DFT results

With r2SCAN, we obtain for Ti2TaFe2NiAs3 (I-4m2, No. 119) a unit-cell volume of 265.3 Å³, a number of formula units Z of 2 and a volume per atom of 14.74 Å³.

With SCAN+rVV10, we obtain for RbPSe3 (Immm, No. 71) a unit-cell volume (20 atoms) of 599.6 Å³.

With PBEsol, we obtain for PtNiSi2 (platinum nickel silicide) (Pmc21, No. 26) a unit-cell volume (8 atoms) of 106.6 Å³.

With PBEsol, we obtain for AgMnO2 (silver manganese oxide) (P63/mmc, No. 194) a unit-cell volume of 90.29 Å³ and a number of atoms in the cell of 8.

With HSE06, we obtain for the Zr-Co-Ni-In compound ZrCoNiIn (F-43m, No. 216) a unit-cell volume (Z = 4) of 252.4 Å³ and a volume per atom of 15.78 Å³.

With r2SCAN, we obtain for zinc blende SiGe a unit-cell volume of 170.5 Å³, a number of formula units Z of 4 and a volume per atom of 21.32 Å³.

Calculations on UCoC (uranium cobalt carbide) (P42/mmc, No. 131) with r2SCAN yield a unit-cell volume (6 atoms) of 91.14 Å³ and a volume per atom of 15.19 Å³.

Calculations on Ca2PbSiN4 (I-42m, No. 121) with r2SCAN yield a unit-cell volume of 241.1 Å³, a number of atoms in the cell of 16 and a volume per atom of 15.07 Å³.